[r2SCAN with HSE06 band edges] TaLi₅O₅ (C2/m, no. 12), Li self-interstitial (remark: further charges may be stable): PL FWHM (300 K, hole capture, initial charge 0) = 0.63 eV
[DD-RSH-CAM] ZrO2 (Pca21), Pt on Zr's site: PL FWHM (300 K, hole capture, initial charge -1) = 0.79 eV
[DD-RSH-CAM] ordered In₀.₁₂₅Al₀.₈₇₅N (Cm, no. 8), Mg substituting for In (remark: further charges may be stable): FWHM at 300 K of the luminescence from electron capture by a centre of charge 0 = 0.62 eV
[r2SCAN+rVV10 with HSE06 band edges] AlGaSr₂Se₅ (Cmc2₁, no. 36), Li substituting for Sr, Wyckoff position 4a (0, 0.12, 0) (remark: further charges may be stable): FWHM at 300 K of the luminescence from electron capture by a centre of charge 0 = 0.49 eV
[HSE06 hybrid DFT] CaF2 (Fm-3m), interstitial Ca: PL FWHM (300 K, hole capture, initial charge +1) = 0.67 eV
[r2SCAN with HSE06 band edges] K₆Si₂O₇ (P2₁/c, no. 14), Al substituting for Si (remark: further charges may be stable): FWHM at 300 K of the luminescence from electron capture by a centre of charge 0 = 0.67 eV
[r2SCAN with HSE06 band edges] GaAl2N3 (Cm), N on Al's site, site 2a at 0.67 0 0.33 (remark: further charges may be stable): FWHM at 300 K of the luminescence from electron capture by a centre of charge +1 = 0.58 eV
[HSE06 hybrid DFT] zinc aluminate spinel, N substituting for O: FWHM at 300 K of the luminescence from electron capture by a centre of charge 0 = 0.80 eV
[r2SCAN+rVV10 with HSE06 band edges] BiCa₂F (P2₁/c, no. 14), O substituting for Bi: PL FWHM (300 K, hole capture, initial charge 0) = 0.35 eV
[r2SCAN+rVV10 with HSE06 band edges] ordered Mg₀.₅Cd₀.₅Se (P4̄m2, no. 115), vanadium substituting for Mg: PL FWHM (300 K, hole capture, initial charge 0) = 0.37 eV
[r2SCAN with HSE06 band edges] Mg₂PN₃ (Cmc2₁, no. 36), missing Mg atom (remark: further charges may be stable): FWHM at 300 K of the luminescence from electron capture by a centre of charge -1 = 0.69 eV
[r2SCAN+rVV10 with HSE06 band edges] ScSr₃P₃ (P2₁/c, no. 14), missing Sr atom, 4e Wyckoff site, (x, y, z) = (0.31, 0.74, 0.79) (remark: further charges may be stable): FWHM at 300 K of the luminescence from electron capture by a centre of charge -1 = 0.35 eV
[r2SCAN with HSE06 band edges] MgNa₆S₄ (P6₃mc, no. 186), missing Na atom, 6c site (0.47, 0.53, 0.33) (remark: further charges may be stable): FWHM at 300 K of the luminescence from electron capture by a centre of charge 0 = 0.55 eV
[r2SCAN with HSE06 band edges] Ca2Ge (Pnma), V on Ca's site, site 4c at 0.15 0.25 0.58: FWHM at 300 K of the luminescence from electron capture by a centre of charge +1 = 0.25 eV
[r2SCAN with HSE06 band edges] HfEr₂S₅ (Pnma, no. 62), Zr substituting for Er (remark: further charges may be stable): PL FWHM (300 K, hole capture, initial charge 0) = 0.27 eV
[r2SCAN with HSE06 band edges] MgSeO4 (Pnma), Li on Mg's site: FWHM at 300 K of the luminescence from electron capture by a centre of charge 0 = 0.81 eV
[r2SCAN+rVV10 with HSE06 band edges] stibioclaudetite (SbAsO₃), missing O atom, 4e Wyckoff site, (x, y, z) = (0.14, 0.21, 0.57) (remark: further charges may be stable): FWHM at 300 K of the luminescence from electron capture by a centre of charge +2 = 0.73 eV
[r2SCAN with HSE06 band edges] calcite-type zinc carbonate, missing Zn atom (remark: further charges may be stable): FWHM at 300 K of the luminescence from electron capture by a centre of charge -1 = 0.86 eV
[r2SCAN with HSE06 band edges] Bi₄KF₁₃ (I4̄, no. 82), missing K atom (remark: further charges may be stable): FWHM at 300 K of the luminescence from electron capture by a centre of charge 0 = 0.98 eV
[r2SCAN with HSE06 band edges] Ba3Si2B6O16 (P-1), O vacancy, site 2i at 0.37 0.95 0.2 (remark: further charges may be stable): PL FWHM (300 K, hole capture, initial charge +1) = 1.17 eV
[r2SCAN+rVV10 with HSE06 band edges] defect chalcopyrite zinc aluminum telluride, missing Al atom, 2b position, fractional coordinates 0, 0, 0.5 (remark: further charges may be stable): FWHM at 300 K of the luminescence from electron capture by a centre of charge -2 = 0.26 eV
[r2SCAN with HSE06 band edges] PrNaO₂ (I4₁/amd, no. 141), Na-on-Pr antisite (remark: further charges may be stable): FWHM at 300 K of the luminescence from electron capture by a centre of charge -1 = 0.57 eV
[r2SCAN with HSE06 band edges] beta-cadmium diphosphide (P4₃2₁2, no. 96), Se substituting for P, 8b position, fractional coordinates 0.02, 0.02, 0.63 (remark: further charges may be stable): PL FWHM (300 K, hole capture, initial charge -1) = 0.41 eV
[r2SCAN with HSE06 band edges] GaAl3N4 (P-43m), Nd on Ga's site: FWHM at 300 K of the luminescence from electron capture by a centre of charge +1 = 0.54 eV
[r2SCAN with HSE06 band edges] enargite-type copper selenophosphate, H interstitial: PL FWHM (300 K, hole capture, initial charge 0) = 0.16 eV
[r2SCAN with HSE06 band edges] KGeO(PO4) (Pna21), Ga on Ge's site, site 4a at 0.13 0.5 0.56: FWHM at 300 K of the luminescence from electron capture by a centre of charge 0 = 0.70 eV
[r2SCAN with HSE06 band edges] K2Na4Be2O5 (P42/mnm), Al on Be's site: PL FWHM (300 K, hole capture, initial charge 0) = 0.72 eV
[r2SCAN+rVV10 with HSE06 band edges] AgK₅O₂S (P4/mmm, no. 123), F substituting for O: PL FWHM (300 K, hole capture, initial charge 0) = 0.45 eV
[r2SCAN with HSE06 band edges] In₃YS₆ (P2₁/m, no. 11), Mg substituting for Y: FWHM at 300 K of the luminescence from electron capture by a centre of charge 0 = 0.44 eV
[r2SCAN with HSE06 band edges] neodymium iodate (P2₁/c, no. 14), F substituting for O, 4e Wyckoff site, (x, y, z) = (0.13, 0.6, 0.49) (remark: further charges may be stable): PL FWHM (300 K, hole capture, initial charge -1) = 0.60 eV
[r2SCAN with HSE06 band edges] Ni₃Ta₂S₈ (Pbam, no. 55), S self-interstitial: PL FWHM (300 K, hole capture, initial charge +1) = 0.25 eV
[r2SCAN+rVV10 with HSE06 band edges] vanadium(V) oxide (C2/m, no. 12), Cl substituting for O, crystallographic site 4i, (x, y, z) = (0.15, 0, 0.48) (remark: further charges may be stable): PL FWHM (300 K, hole capture, initial charge 0) = 0.44 eV